Simulation summary

[MACE-MPA-0 (machine-learned potential)] Cu2In (space group Fd-3m): cell volume (24 atoms) = 371.3 Å³, volume per atom = 15.47 Å³
[GGA-PBEsol] AgPd2Ge (space group Fm-3m): cell volume = 241.3 Å³, number of atoms in the cell = 16, volume per atom = 15.08 Å³